Computed values

## P4mm BaTiO3(100) on I4mm Pb2ZrTiO6(110) [perovskite (100)]
r2SCAN+rVV10 with HSE06 band edges results
VBO (BaTiO3 − Pb2ZrTiO6): -0.57 eV

## HgCd4S5 (space group R3m)
r2SCAN+rVV10 results
compression modulus: 63 GPa

## rutile SnO2 (space group P42/mnm), Nb on Sn's site next to a vacancy of Sn
DFT-r2SCAN results
remark: Nb_Sn–v_Sn can rearrange into a lower defect; v_Sn can rearrange into a lower defect
pair binding energy ((Nb_{Sn}–v_{Sn})²⁻ from Nb_{Sn}¹⁺ + v_{Sn}³⁻, positive means attraction): 2.81 eV

## Cu4FeGe2S7 (space group C2)
DFT-r2SCAN results
net spin moment: 0.0 μB per atom

## CeCdTl (space group P6_3/mmc)
DFT-r2SCAN results
Tl 6s PDOS per atom integrated over occupied states: 1.4
centroid of the occupied Tl 6s PDOS (E_F = 0): -6.81 eV
Tl 6p PDOS per atom integrated over occupied states: 2.7
centroid of the occupied Tl 6p PDOS (E_F = 0): -1.75 eV

## Ce2Fe2O3S2 (space group I4/mmm)
DFT-r2SCAN results
average Bader volume of Ce: 17.7 Å3
average Bader volume of Fe: 10.2 Å3
average Bader volume of O: 12.0 Å3
average Bader volume of S: 23.4 Å3

## Mn2Pt5In (space group Pbam)
DFT-r2SCAN results
DOS at the Fermi level (SOC included): 0.29 per eV per atom

## TaTiWMo (space group P4mm)
PET-OMat-S (machine-learned potential) results
compression modulus: 195 GPa